crystal & symmetry & functional & direct absorption edge (α = 1 μm⁻¹) [eV] & calculated absorption onset relative to the band gap [eV] & direct absorption edge (α = 10 μm⁻¹) [eV] & α$_{dir}$(589 nm) [per μm] & η$_{max}$ of an ideal 0.5 μm thick solar cell (direct transitions only) [%] \\
\hline
SrGe2O5 & C2/c & r2SCAN shifted to the HSE06 gap & 4.79 & 0.44 & 5.62 & 0.00 & 0.0 \\
monoclinic Ca$_{2}$MgBr$_{6}$ & C2/m & r2SCAN+rVV10 shifted to the HSE06 gap & 5.58 & 0.19 & 6.27 & 0.00 & 0.0 \\